* Cd5S4Se [#160]: r2SCAN+D4 volume of the unit cell (hexagonal axes) 772.6 Å³, number of atoms in the cell 30, volume per atom 25.75 Å³
* Ca3PdIn3Ge2 [#189]: PET-OMat-S (machine-learned potential) volume of the unit cell 214.6 Å³, number of atoms in the cell 9, volume per atom 23.85 Å³
* Gd6Al2GeS14 [#143]: DFT (r2SCAN) volume of the conventional unit cell 495.7 Å³, number of atoms in the cell 23
* Rb3Sc2HfTe6 [C2/m]: r2SCAN+rVV10 unit cell volume 792.5 Å³, number of formula units Z 2, volume per atom 33.02 Å³
* Mg6Bi2N [#225]: rev-vdW-DF2 cell volume V (Z = 4) 742.5 Å³
* LaPt2Ga5 [Immm]: DFT (r2SCAN) cell volume (16 atoms) 298.1 Å³, volume per atom 18.63 Å³
* Cu2SO3 [#14]: DFT (PBEsol) unit-cell volume 268.4 Å³, number of formula units Z 4
* AlSn3Sb3 [P-3m1]: r2SCAN+rVV10 unit cell volume (14 atoms) 460.9 Å³
* B2 AlPt [#221]: DFT (r2SCAN) unit cell volume (2 atoms) 28.81 Å³, volume per atom 14.41 Å³
* Ti5Cu4Pt [#123]: PET-OMat-S (machine-learned potential) conventional cell volume 148.3 Å³, number of atoms in the cell 10
* Pd2AgBi [#225]: DFT (r2SCAN) volume of the unit cell 290.9 Å³, number of atoms in the cell 16
* double perovskite Ba2ScTaO6: DFT (r2SCAN) unit cell volume (40 atoms) 558.8 Å³
* Heusler MnCo2Ge: MACE-MPA-0 (machine-learned potential) cell volume (Z = 4) 188.8 Å³
* TiTaNbC3 [#107]: DFT (PBE) cell volume (Z = 2) 131.0 Å³
* K4HfSe4 [#137]: r2SCAN+rVV10 unit cell volume 612.2 Å³, number of atoms in the cell 18
* KTlSO4 [P21/m]: DFT (r2SCAN) volume of the unit cell (14 atoms) 251.4 Å³